When orthorhombic BaSbAs (Amm2, orthorhombic) is calculated with HSEsol, the volume is 31.4 Å³/atom.
We ran r2SCAN shifted to the HSE06 gap on 3R-AgRhO₂ and found that its theoretical onset above band gap is 0.34 eV, its onset of direct absorption at 10 per μm is 2.55 eV, its direct absorption at 589 nm is 0.00 per μm and its efficiency of an ideal solar cell 0.5 μm thick by direct absorption is 11.2 %.
When NiPd3Ge4 (Pm) is calculated with r2SCAN meta-GGA, the nearest neighbours (Ni–Ge) is 2.41 Å and the nearest neighbours (Pd–Ge) is 2.43 Å.
When monoclinic MnCr₂Se₆ (C2/m, monoclinic) (at T = 300 K) is calculated with r2SCAN+rVV10 (remark: metallic, and in good metals electrons carry most of the heat; the lattice part leaves out scattering by electrons, so may be too high), the lattice thermal conductivity within one 100 nm grain (a) is 2.2 W/(m K), the lattice thermal conductivity within one 100 nm grain (b) is 7.0 W/(m K) and the lattice thermal conductivity within one 100 nm grain (c) is 3.3 W/(m K).
When monoclinic CsBe₂Cl₅ (C2, monoclinic) is calculated with DFT (PBEsol), the static permittivity is 5.6.
When monoclinic Ag₃In(AsO₄)₂ (C2/m, monoclinic) is calculated with r2SCAN + SOC (remark: The undoped crystal's own electrons and holes change the coefficient by 10 μV/K or more up to 10¹⁸ per cm³ at 600 K and up to 10¹⁹ at 900 K, and the second set's often at heavier doping and lower temperature too. Those values, of which some even have their sign reversed, hang on the gap, and on giving electrons and holes the same relaxation time. r2SCAN usually makes a gap too narrow. HSE06 gives these bands a gap of 2.00 eV), the undoped Seebeck coefficient (best conducting, 600 K) is -608 μV/K, the undoped Seebeck coefficient (best conducting, 900 K) is -424 μV/K, the undoped Seebeck coefficient (second, 600 K) is -628 μV/K, the undoped Seebeck coefficient (second, 900 K) is -430 μV/K, the undoped Seebeck coefficient (third, 600 K) is -611 μV/K and the undoped Seebeck coefficient (third, 900 K) is -423 μV/K.
When tetragonal MgCdSe₂ (P4̄m2, tetragonal) is calculated with r2SCAN meta-GGA, the band gap's slope at 300 K (by vibrations at a fixed lattice) is -0.57 meV/K, the band gap's zero point shift (by vibrations at a fixed lattice) is -89 meV and the band gap's shift at 300 K (by vibrations at a fixed lattice) is -217 meV.
We ran r2SCAN meta-GGA on the crystalline MoTiN₂–Al₂O₃ interface, with 2 interfacial O atoms per nm² (remark: a learned potential made the glass; this method failed its lab check) and found that its effective work function is 4.354 eV.